Calculated properties

BiInTaO6 (P42nm) was studied in DFT (r2SCAN), where its resistivity times mean free path along worst axis equals 290 ×10⁻¹⁶ Ω m².

monoclinic W3Al2Si4 (C2) was studied in DFT (r2SCAN), where its resistivity times mean free path along worst axis equals 33.2 ×10⁻¹⁶ Ω m².

trigonal MgHf2Pd3 (P-3m1) was studied in DFT (r2SCAN), where its resistivity times mean free path along worst axis equals 14.1 ×10⁻¹⁶ Ω m².

Within DFT (r2SCAN), orthorhombic Hf6MoIn5 (Cmmm) is found to have a resistivity times mean free path along worst axis of 23.4 ×10⁻¹⁶ Ω m².

YNiSiN (P4/nmm) was studied in DFT (r2SCAN), where its resistivity times mean free path along worst axis equals 24.8 ×10⁻¹⁶ Ω m².

Within DFT (r2SCAN), tetragonal VNiZn2 (P4/mmm) is found to have a resistivity times mean free path along worst axis of 38.5 ×10⁻¹⁶ Ω m².

ScTl (P4/mmm) was studied in DFT (r2SCAN), where its resistivity times mean free path along worst axis equals 21.5 ×10⁻¹⁶ Ω m².

Within DFT (r2SCAN), orthorhombic Ce2Ru2Al (Cmce) is found to have a resistivity times mean free path along worst axis of 20.6 ×10⁻¹⁶ Ω m² and a spin polarisation of current of -13 %.